Computed values

Q: What does r2SCAN+rVV10 give for Mg3Sc6Hf2Te16 in P-3m1, no. 164?
A: The total spin moment is 0.00 μB per formula unit.

Q: What does r²SCAN give for HfZrIr in Pnma?
A: The total magnetic moment is 0.00 μB per formula unit.

Task: estimate the r2SCAN+U+rVV10 result for KCoMn2Br8 in P2/m.
Answer: magnetic moment per formula unit 6.0 μB

Task: estimate the r2SCAN+rVV10 result for CrWN2 in P-6m2, no. 187 (remark: another spin order may be lower).
Answer: total spin moment 1.73 μB/formula unit

Task: estimate the r²SCAN result for BaMnGe in Amm2, no. 38 (remark: the magnetic order is undecided).
Answer: magnetic moment 1.6 μB/formula unit

Task: estimate the PBE+U result for Eu4Ti3O10 in I4/mmm, no. 139.
Answer: magnetic moment 28.00 μB per formula unit

Q: What does r2SCAN+rVV10 give for Ca2Mg3CdAs4 in P3m1?
A: The total spin moment is 0.00 μB per formula unit.

Q: What does r²SCAN give for SrMo6Se2S6 in R-3, no. 148 (remark: the magnetic order is undecided)?
A: The magnetic moment is 1.72 μB/formula unit.

Q: What does PBE give for manganese(II) sulfide in P63/mmc, no. 194 (remark: not the ground state)?
A: The net magnetic moment is 4.20 μB/formula unit.

Task: estimate the r²SCAN result for CaNb4O10 in P1, no. 1.
Answer: total magnetic moment 0.00 μB per formula unit

Q: What does HSE06 give for Sc(CN2)F in Pmmm, no. 47?
A: The magnetic moment is 0.00 μB/formula unit.

Task: estimate the r²SCAN result for Bi2FeSbO8 in Cmmm, no. 65.
Answer: total spin moment 0.00 μB/formula unit